Calculated properties

Task: estimate the r2SCAN result for a (001) slab of Ti₈N₅ (space group P-4m2, no. 115).
Answer: γ_surf 1.8 J/m²

Task: estimate the r2SCAN result for a (105) slab of Ni₂Pd₄Pt₃ (space group I4/mmm, no. 139).
Answer: γ_surf 1.9 J/m²

Q: What does r2SCAN+U give for a (001) slab of Y₅W₂O₁₂ (space group C2/m, no. 12) (remark: may be polar)?
A: The γ_surf is 1.4 J/m².

Task: estimate the r2SCAN+rVV10 result for a (01-1) slab of Ca₄ZrN₄ (space group P-1, no. 2).
Answer: γ_surf 1.2 J/m²

Task: estimate the r2SCAN result for a (010) slab of BaSnS₂ (space group P2₁/c, no. 14).
Answer: γ_surf 0.2 J/m²

Q: What does r2SCAN+U give for a (001) slab of SrMgV(PO₄)₂ (space group P-1, no. 2)?
A: The γ_surf is 0.8 J/m².

Task: estimate the r2SCAN+rVV10 result for a (0001) slab of K₃Cu₃As₂ (space group R-3m, no. 166).
Answer: γ_surf 0.4 J/m²

Q: What does r2SCAN give for a (01-12) slab of AgScSe₂ (space group P3m1, no. 156)?
A: The γ_surf is 0.4 J/m².